First-principles data

Au7InAl2 [I4/mmm] was studied in DFT (r2SCAN), where its absorption of a small sphere in water (400 to 700 nm) equals 17 μm²/μm³ and its absorption of a small sphere in water (700 to 1350 nm) equals 1.6 μm²/μm³.

Within DFT (r2SCAN), PdPtAg2 [P63/mmc] is found to have an interband ε2 (0.5 eV) of 34, an interband ε2 (0.75 eV) of 23, an interband ε2 (1 eV) of 25, an interband ε2 (1.25 eV) of 21, an interband ε2 (1.5 eV) of 19 and an interband ε2 (2 eV) of 14.

Within DFT (r2SCAN), monoclinic Ca₃Ga₂N₄ [C2/m, #12] is found to have a field gradient Vzz (Ga) of -12.1 ×10²¹ V/m², a field gradient's asymmetry (Ga) of 0.01, a quadrupole coupling size (Ga) of 50.1 MHz and a highest NQR line (Ga) of 25.1 MHz.

ruarsite (RuAsS) was studied in DFT (PBEsol), where its lowest optical phonon at the zone centre (negative if imaginary) equals 138.5 cm⁻¹.

monoclinic Y₆SnGe₂Se₃ [C2/m, #12] was studied in r2SCAN+rVV10, where its mean interband ε2 from 800 to 2500 nm equals 14.

Ga2SbAs [I-42d] was studied in hybrid DFT (HSE06), where its calculated least direct gap equals 1.07 eV. Measurements on GaAs0.5Sb0.5 (alloy, F-43m) find a band gap of 0.81 eV.

trigonal NiRh₃Ga₂(101̄0) surface [P3̄m1, #164] (half a plane of NiRh termination above RhGa) was studied in DFT (r2SCAN), where its outer atoms move out from slab middle (Ni) equals -0.15 Å and its outer atoms move out from slab middle (Rh) equals -0.29 Å.

orthorhombic Ca₃NbN₃ [Cmcm, #63] was studied in DFT (r2SCAN), where its hole Frohlich coupling equals 1.68, its hole polaron binding equals 87 meV, its hole polaron mass equals 1.3 m_e and its mean longitudinal polar phonon equals 48 meV.